Calculated properties

[r²SCAN] AgGaGeSe4 (space group I-4): volume of the conventional unit cell (14 atoms) = 357.0 Å³
[r²SCAN] Ta2Os (space group I4/mmm): volume of the conventional unit cell = 99.60 Å³, number of formula units Z = 2
[r²SCAN] CaBePF (space group P4/nmm): volume of the conventional unit cell = 116.6 Å³, number of formula units Z = 2
[r²SCAN] CoPd4B (space group I4/m): volume of the conventional unit cell (12 atoms) = 160.3 Å³
[r²SCAN] Ru2ZnO6 (space group P42/mnm): volume of the conventional unit cell = 188.4 Å³, number of atoms in the cell = 18
[GFN1-xTB (tight binding)] SnGe3Si6 (space group Imm2): volume of the conventional unit cell = 469.4 Å³, number of formula units Z = 2, volume per atom = 23.47 Å³
[r²SCAN] Ti2O (dititanium oxide) (space group Pnnm): volume of the conventional unit cell = 72.25 Å³, number of formula units Z = 2
[r²SCAN] Sr2ScRh4As3 (space group P-4m2): volume of the conventional unit cell = 189.6 Å³, number of atoms in the cell = 10
[PET-MAD-S 1.6 (machine-learned potential)] Ba2SrSO6 (space group Fm-3m): volume of the conventional unit cell = 544.8 Å³, number of atoms in the cell = 40
[PBE+D3(BJ)] WMo3Te8 (space group Pm): volume of the conventional unit cell = 292.5 Å³, number of formula units Z = 1, volume per atom = 24.37 Å³
[r²SCAN+SOC] W4Cu (space group I4/mmm): volume of the conventional unit cell (10 atoms) = 151.4 Å³
[SG4] Pb2SeTe (space group R3m): volume of the conventional unit cell (hexagonal axes) = 954.2 Å³, number of formula units Z = 6
[r²SCAN] GdSn2NbV8O28 (space group P-1): volume of the conventional unit cell = 1333 Å³, number of formula units Z = 2
[r²SCAN] Mo2GeSi3 (space group P4mm): volume of the conventional unit cell = 82.64 Å³, number of formula units Z = 1, volume per atom = 13.77 Å³
[SOGGA] Zr4Cu3 (space group I4/mmm): volume of the conventional unit cell (Z = 2) = 245.6 Å³, volume per atom = 17.54 Å³
[r²SCANh] Li3Tc4ON7 (space group P63mc): volume of the conventional unit cell (30 atoms) = 285.9 Å³, volume per atom = 9.530 Å³